DFT results

Within r2SCAN, harmonic, at constant volume, orthorhombic LiIO3 (lithium iodate) in Pnma is found to have a harmonic phonon specific heat Cph at 298 K using the r2SCAN functional of 97.5 J/(mol K). Experiment gives LiIO3 (hexagonal, P63) a heat capacity of 106 J/(mol K).
Li3MoO4 in P-1 was studied in r2SCAN, harmonic, at constant volume, where its harmonic phonon specific heat Cph at 298 K using the r2SCAN functional equals 147.2 J/(mol K).
Within r2SCAN+rVV10, harmonic, at constant volume, beta-tellurium(VI) oxide (TeO3) is found to have a harmonic phonon specific heat Cph at 298 K using the r2SCAN functional of 70.4 J/(mol K).
cubic Ti4Cd2N in Fd-3m was studied in r2SCAN+rVV10, harmonic, at constant volume, where its harmonic phonon specific heat Cph at 298 K using the r2SCAN functional equals 156.1 J/(mol K).
orthorhombic ZrTa2B4 in Immm was studied in r2SCAN, harmonic, at constant volume, where its harmonic phonon specific heat Cph at 298 K using the r2SCAN functional equals 121.8 J/(mol K).
Within r2SCAN, harmonic, at constant volume, Co4Be2GeSi in P4/mmm is found to have a harmonic phonon specific heat Cph at 298 K using the r2SCAN functional of 166.4 J/(mol K).
Within r2SCAN+rVV10, harmonic, at constant volume, tetragonal TlGaSe2 (thallium gallium selenide) in I4/mcm is found to have a harmonic phonon specific heat Cph at 298 K using the r2SCAN functional of 96.0 J/(mol K).
Within r2SCAN, harmonic, at constant volume, monoclinic LiLa2AuO6 in P2_1/c (element: Au) is found to have a harmonic phonon specific heat Cph at 298 K using the r2SCAN functional of 200 J/(mol K).